Calculated properties

- YBi7Ti6O24 (space group P1): r²SCAN with the gap of HSE06, with independent particles Im(ñ) of the film at 633 nm 0.00, n_film(633 nm) 2.40